When ScTl4Cl7 in C2/m is calculated with r2SCAN with spin–orbit coupling, the SOC-induced valence-band spin splitting is 0.00 meV, the VB spin-splitting coefficient α is 0.00 eV Å, the conduction-band spin splitting Δc is 0.00 meV and the CB spin-splitting coefficient α is 0.00 eV Å.
When Cu2HfSeS2 in C2/m is calculated with r2SCAN with spin–orbit coupling, the SOC-induced valence-band spin splitting is 0.00 meV, the VB spin-splitting coefficient α is 0.00 eV Å, the conduction-band spin splitting Δc is 0.00 meV and the CB spin-splitting coefficient α is 0.00 eV Å.
We ran r2SCAN with spin–orbit coupling on CuCa2NSe in P4/mmm and found that its SOC-induced valence-band spin splitting is 0.00 meV, its VB spin-splitting coefficient α is 0.00 eV Å, its conduction-band spin splitting Δc is 0.00 meV and its CB spin-splitting coefficient α is 0.00 eV Å.
When Sr3Ba2As4 in P21/c is calculated with r2SCAN with spin–orbit coupling, the SOC-induced valence-band spin splitting is 0.00 meV, the VB spin-splitting coefficient α is 0.00 eV Å, the conduction-band spin splitting Δc is 0.00 meV and the CB spin-splitting coefficient α is 0.00 eV Å.
When Rb6CaBr8 in R-3 is calculated with r2SCAN with spin–orbit coupling, the SOC-induced valence-band spin splitting is 0.00 meV, the VB spin-splitting coefficient α is 0.00 eV Å, the conduction-band spin splitting Δc is 0.00 meV and the CB spin-splitting coefficient α is 0.00 eV Å.
When TiGa4O8 in C2/m is calculated with r2SCAN with spin–orbit coupling, the SOC-induced valence-band spin splitting is 0.00 meV, the VB spin-splitting coefficient α is 0.00 eV Å, the conduction-band spin splitting Δc is 0.00 meV and the CB spin-splitting coefficient α is 0.00 eV Å.
We ran r2SCAN with spin–orbit coupling on ScCaCsBr6 in P312 and found that its SOC-induced valence-band spin splitting is 0.00 meV and its conduction-band spin splitting Δc is 17 meV.
We ran r2SCAN with spin–orbit coupling on Nb4P2S21 in C2 and found that its SOC-induced valence-band spin splitting is 0.00 meV and its conduction-band spin splitting Δc is 0.00 meV.
We ran r2SCAN with spin–orbit coupling on PtBa5Se4 in I4/mmm and found that its SOC-induced valence-band spin splitting is 0.00 meV, its VB spin-splitting coefficient α is 0.00 eV Å, its conduction-band spin splitting Δc is 0.00 meV and its CB spin-splitting coefficient α is 0.00 eV Å.
We ran r2SCAN with spin–orbit coupling on RbTaP2O8 in C2/m and found that its SOC-induced valence-band spin splitting is 0.00 meV, its VB spin-splitting coefficient α is 0.00 eV Å, its conduction-band spin splitting Δc is 0.00 meV and its CB spin-splitting coefficient α is 0.00 eV Å.
When Li3VO4·8H2O in P1 is calculated with r2SCAN with spin–orbit coupling, the SOC-induced valence-band spin splitting is 0.00 meV and the conduction-band spin splitting Δc is 0.00 meV.
When C7H13NO4 in Pc is calculated with r2SCAN with spin–orbit coupling, the SOC-induced valence-band spin splitting is 1 meV and the conduction-band spin splitting Δc is 0.00 meV.
We ran r2SCAN with spin–orbit coupling on GaNa2BSe4 in I-4 and found that its SOC-induced valence-band spin splitting is 11 meV, its VB spin-splitting coefficient α is 0.20 eV Å and its conduction-band spin splitting Δc is 0.00 meV.
We ran r2SCAN with spin–orbit coupling on β-Li3N in P63/mmc and found that its SOC-induced valence-band spin splitting is 0.00 meV, its VB spin-splitting coefficient α is 0.00 eV Å, its conduction-band spin splitting Δc is 0.00 meV and its CB spin-splitting coefficient α is 0.00 eV Å.
We ran r2SCAN with spin–orbit coupling on orthorhombic Cu5CsS3 and found that its SOC-induced valence-band spin splitting is 0.00 meV, its VB spin-splitting coefficient α is 0.00 eV Å, its conduction-band spin splitting Δc is 0.00 meV and its CB spin-splitting coefficient α is 0.00 eV Å.
We ran r2SCAN with spin–orbit coupling on C10H8N2O in P-1 and found that its SOC-induced valence-band spin splitting is 0.00 meV, its VB spin-splitting coefficient α is 0.00 eV Å, its conduction-band spin splitting Δc is 0.00 meV and its CB spin-splitting coefficient α is 0.00 eV Å.